Computed values

Al₇BN₈ (Cm), nitrogen interstitial
functional: DFT-HSE06
zero-phonon line (ZPL) for hole capture at q = -1: 2.55 eV
lattice reorganization energy λ (h⁺ capture, initial q = -1): 1.28 eV
average phonon energy for hole capture in charge state -1: 85 meV
lower-bound estimate of the Huang–Rhys parameter S for hole trapping in charge state -1: 15.1
classical NMP hole-capture barrier (initial charge state -1): 0.31 eV
peak photon energy emitted if hole capture by the -1 charge state is radiative: 1.27 eV

Li₂O₂ (P6̄2m), chlorine-for-oxygen substitution, site 2e at 0 0 0.31
functional: r2SCAN with HSE06 band edges
no-phonon line energy for electron trapping by the defect in charge state 0: 2.69 eV
reorganization energy for electron capture by the q = 0 defect: 1.75 eV
average phonon energy for electron capture in charge state 0: 68 meV
lower limit of the Huang-Rhys parameter for electron capture at q = 0: 25.9
classical energy barrier to non-radiative electron capture by the defect in charge state 0: 0.12 eV

Sb4Se3S3 (Pmc21), Sn on Sb's site, site 2b at 0.5 0.42 0.94
functional: r2SCAN+rVV10 with HSE06 band edges
remark: further charges may be stable
no-phonon line energy for electron trapping by the defect in charge state 0: 1.02 eV
reorganization energy for electron capture by the q = 0 defect: 0.29 eV
average phonon energy for electron capture in charge state 0: 26 meV
lower limit of the Huang-Rhys parameter for electron capture at q = 0: 11.0
classical energy barrier to non-radiative electron capture by the defect in charge state 0: 0.47 eV
peak emission energy Eem for electron capture at charge 0 (if radiative): 0.74 eV

benitoite-type BaSi₄O₉, barium vacancy
functional: r2SCAN with HSE06 band edges
remark: further charges may be stable
no-phonon line energy for electron trapping by the defect in charge state -1: 4.27 eV
reorganization energy for electron capture by the q = -1 defect: 1.47 eV
average phonon energy for electron capture in charge state -1: 90 meV
lower limit of the Huang-Rhys parameter for electron capture at q = -1: 16.2
classical energy barrier to non-radiative electron capture by the defect in charge state -1: 1.33 eV
peak emission energy Eem for electron capture at charge -1 (if radiative): 2.80 eV

YAG (Y3Al5O12) (Ia-3d), Cr on Y's site
functional: r2SCAN with HSE06 band edges
remark: further charges may be stable
zero-phonon line (ZPL) for hole capture at q = -1: 4.25 eV
lattice reorganization energy λ (h⁺ capture, initial q = -1): 1.46 eV
average phonon energy for hole capture in charge state -1: 48 meV
lower-bound estimate of the Huang–Rhys parameter S for hole trapping in charge state -1: 30.3
classical NMP hole-capture barrier (initial charge state -1): 1.34 eV
peak photon energy emitted if hole capture by the -1 charge state is radiative: 2.79 eV

NaPr(SeO4)2 (P-1), Na on Pr's site
functional: r2SCAN with HSE06 band edges
remark: further charges may be stable
no-phonon line energy for electron trapping by the defect in charge state -1: 3.50 eV
reorganization energy for electron capture by the q = -1 defect: 1.32 eV
average phonon energy for electron capture in charge state -1: 69 meV
lower limit of the Huang-Rhys parameter for electron capture at q = -1: 19.1
classical energy barrier to non-radiative electron capture by the defect in charge state -1: 0.90 eV
peak emission energy Eem for electron capture at charge -1 (if radiative): 2.18 eV

o-SiP, germanium-for-phosphorus substitution, site 4a at 0 0.0 0.64
functional: r2SCAN+rVV10 with HSE06 band edges
no-phonon line energy for electron trapping by the defect in charge state 0: 1.33 eV
reorganization energy for electron capture by the q = 0 defect: 0.28 eV
average phonon energy for electron capture in charge state 0: 30 meV
lower limit of the Huang-Rhys parameter for electron capture at q = 0: 9.6
classical energy barrier to non-radiative electron capture by the defect in charge state 0: 0.97 eV
peak emission energy Eem for electron capture at charge 0 (if radiative): 1.05 eV

Ba₂YAlSe₅ (P1̄), chromium-for-yttrium substitution
functional: r2SCAN+rVV10 with HSE06 band edges
remark: further charges may be stable
zero-phonon line (ZPL) for hole capture at q = -1: 1.75 eV
lattice reorganization energy λ (h⁺ capture, initial q = -1): 0.64 eV
average phonon energy for hole capture in charge state -1: 16 meV
lower-bound estimate of the Huang–Rhys parameter S for hole trapping in charge state -1: 40.5
classical NMP hole-capture barrier (initial charge state -1): 0.48 eV
peak photon energy emitted if hole capture by the -1 charge state is radiative: 1.11 eV

Y(SeO3)F (P21/m), Zr on Y's site
functional: r2SCAN with HSE06 band edges
zero-phonon line (ZPL) for hole capture at q = 0: 3.55 eV
lattice reorganization energy λ (h⁺ capture, initial q = 0): 2.33 eV
average phonon energy for hole capture in charge state 0: 42 meV
lower-bound estimate of the Huang–Rhys parameter S for hole trapping in charge state 0: 55.9
classical NMP hole-capture barrier (initial charge state 0): 0.16 eV
peak photon energy emitted if hole capture by the 0 charge state is radiative: 1.23 eV

DyMoO₄Cl (C2/m), oxygen vacancy, site 4i at 0.46 0 0.2
functional: r2SCAN with HSE06 band edges
remark: further charges may be stable
zero-phonon line (ZPL) for hole capture at q = +1: 2.40 eV
lattice reorganization energy λ (h⁺ capture, initial q = +1): 1.23 eV
average phonon energy for hole capture in charge state +1: 64 meV
lower-bound estimate of the Huang–Rhys parameter S for hole trapping in charge state +1: 19.1
classical NMP hole-capture barrier (initial charge state +1): 0.28 eV
peak photon energy emitted if hole capture by the +1 charge state is radiative: 1.17 eV

BiCuW2O8 (P-1), Eu on Bi's site
functional: r2SCAN with HSE06 band edges
remark: further charges may be stable; Its formation energy is below zero at every Fermi level, so either the crystal takes up this defect in bulk, or a competing phase that would limit it isn't listed
zero-phonon line (ZPL) for hole capture at q = -1: 1.20 eV
lattice reorganization energy λ (h⁺ capture, initial q = -1): 0.25 eV
peak photon energy emitted if hole capture by the -1 charge state is radiative: 0.95 eV
300 K emission peak width (FWHM) for capture of a VBM hole by the -1 charge state: 0.27 eV

BaMg(CO₃)₂ (R3̄), oxygen interstitial
functional: r2SCAN with HSE06 band edges
remark: further charges may be stable
no-phonon line energy for electron trapping by the defect in charge state 0: 3.65 eV
reorganization energy for electron capture by the q = 0 defect: 4.16 eV

Ba₂ScO₃F (I4mm), oxygen vacancy, site 4b at 0 0.5 0.14
functional: r2SCAN with HSE06 band edges
remark: further charges may be stable
zero-phonon line (ZPL) for hole capture at q = +1: 2.83 eV
average phonon energy for hole capture in charge state +1: 49 meV

α-ZnP₂ (P4₃2₁2), zinc vacancy
functional: r2SCAN with HSE06 band edges
remark: further charges may be stable
no-phonon line energy for electron trapping by the defect in charge state -1: 1.11 eV
reorganization energy for electron capture by the q = -1 defect: 0.14 eV
average phonon energy for electron capture in charge state -1: 27 meV
lower limit of the Huang-Rhys parameter for electron capture at q = -1: 5.2
classical energy barrier to non-radiative electron capture by the defect in charge state -1: 1.67 eV
peak emission energy Eem for electron capture at charge -1 (if radiative): 0.97 eV

wurtzite BeTe, fluorine-for-tellurium substitution
functional: r2SCAN with HSE06 band edges
zero-phonon line (ZPL) for hole capture at q = 0: 1.79 eV
lattice reorganization energy λ (h⁺ capture, initial q = 0): 0.44 eV
average phonon energy for hole capture in charge state 0: 40 meV
lower-bound estimate of the Huang–Rhys parameter S for hole trapping in charge state 0: 11.2
classical NMP hole-capture barrier (initial charge state 0): 1.01 eV
peak photon energy emitted if hole capture by the 0 charge state is radiative: 1.34 eV

tetragonal perovskite BaTiO₃, titanium interstitial
functional: r2SCAN with HSE06 band edges
remark: further charges may be stable; By its imaginary polar vibration the perfect crystal would distort at 0 K, and these numbers are for the undistorted form
zero-phonon line (ZPL) for hole capture at q = +3: 2.33 eV
lattice reorganization energy λ (h⁺ capture, initial q = +3): 0.87 eV
average phonon energy for hole capture in charge state +3: 57 meV
peak photon energy emitted if hole capture by the +3 charge state is radiative: 1.47 eV
300 K emission peak width (FWHM) for capture of a VBM hole by the +3 charge state: 0.59 eV

LaAlO3 (Cmcm), Mg on Al's site, site 4c at 0 0.41 0.25
functional: r2SCAN with HSE06 band edges
remark: further charges may be stable
no-phonon line energy for electron trapping by the defect in charge state 0: 4.79 eV
reorganization energy for electron capture by the q = 0 defect: 1.19 eV
average phonon energy for electron capture in charge state 0: 50 meV
lower limit of the Huang-Rhys parameter for electron capture at q = 0: 23.9
classical energy barrier to non-radiative electron capture by the defect in charge state 0: 2.72 eV
peak emission energy Eem for electron capture at charge 0 (if radiative): 3.60 eV

Be(H₂PO₂)₂ (P4₁2₁2), aluminum-for-beryllium substitution
functional: r2SCAN+rVV10 with HSE06 band edges
zero-phonon line (ZPL) for hole capture at q = 0: 5.63 eV
lattice reorganization energy λ (h⁺ capture, initial q = 0): 2.23 eV
average phonon energy for hole capture in charge state 0: 113 meV
classical NMP hole-capture barrier (initial charge state 0): 1.30 eV
peak photon energy emitted if hole capture by the 0 charge state is radiative: 3.41 eV
300 K emission peak width (FWHM) for capture of a VBM hole by the 0 charge state: 1.20 eV

ScInS2 (R-3m), interstitial In
functional: r2SCAN with HSE06 band edges
zero-phonon line (ZPL) for hole capture at q = -1: 0.46 eV
lattice reorganization energy λ (h⁺ capture, initial q = -1): 0.30 eV
average phonon energy for hole capture in charge state -1: 15 meV
lower-bound estimate of the Huang–Rhys parameter S for hole trapping in charge state -1: 20.7
classical NMP hole-capture barrier (initial charge state -1): 0.02 eV

RbZnBe₃F₉ (P6̄c2), beryllium interstitial
functional: r2SCAN with HSE06 band edges
remark: further charges may be stable
zero-phonon line (ZPL) for hole capture at q = +1: 5.66 eV
lattice reorganization energy λ (h⁺ capture, initial q = +1): 2.42 eV
average phonon energy for hole capture in charge state +1: 57 meV
classical NMP hole-capture barrier (initial charge state +1): 1.08 eV
peak photon energy emitted if hole capture by the +1 charge state is radiative: 3.24 eV
300 K emission peak width (FWHM) for capture of a VBM hole by the +1 charge state: 0.98 eV

HgCdO2 (C2/m), interstitial O
functional: DFT-HSE06
remark: The perfect crystal gains by a distortion that a defect or a carrier set off in the larger supercell, so it is probably unstable at 0 K, and these numbers are for the undistorted form
no-phonon line energy for electron trapping by the defect in charge state +1: 1.60 eV
reorganization energy for electron capture by the q = +1 defect: 0.80 eV
average phonon energy for electron capture in charge state +1: 99 meV
classical energy barrier to non-radiative electron capture by the defect in charge state +1: 0.20 eV
peak emission energy Eem for electron capture at charge +1 (if radiative): 0.80 eV
FWHM at 300 K of the luminescence from electron capture by a centre of charge +1: 0.68 eV

Sr₂(CN₂)Cl₂ (C2/m), nitrogen interstitial
functional: r2SCAN with HSE06 band edges
zero-phonon line (ZPL) for hole capture at q = 0: 2.93 eV
lattice reorganization energy λ (h⁺ capture, initial q = 0): 1.20 eV
average phonon energy for hole capture in charge state 0: 155 meV
classical NMP hole-capture barrier (initial charge state 0): 0.62 eV
peak photon energy emitted if hole capture by the 0 charge state is radiative: 1.72 eV
300 K emission peak width (FWHM) for capture of a VBM hole by the 0 charge state: 1.02 eV

Ge2SeS (Pmc21), As on Ge's site, site 2b at 0.5 0.36 0.25
functional: r2SCAN+rVV10 with HSE06 band edges
remark: further charges may be stable
zero-phonon line (ZPL) for hole capture at q = -1: 0.89 eV
lattice reorganization energy λ (h⁺ capture, initial q = -1): 0.78 eV
average phonon energy for hole capture in charge state -1: 6 meV
lower-bound estimate of the Huang–Rhys parameter S for hole trapping in charge state -1: 123.0
classical NMP hole-capture barrier (initial charge state -1): 0.00 eV

ScGeSbO₆ (P4₂nm), oxygen vacancy, site 4c at 0.21 0.21 0.83
functional: r2SCAN with HSE06 band edges
remark: further charges may be stable
zero-phonon line (ZPL) for hole capture at q = +1: 1.99 eV
lattice reorganization energy λ (h⁺ capture, initial q = +1): 1.31 eV
average phonon energy for hole capture in charge state +1: 53 meV
lower-bound estimate of the Huang–Rhys parameter S for hole trapping in charge state +1: 25.0
classical NMP hole-capture barrier (initial charge state +1): 0.09 eV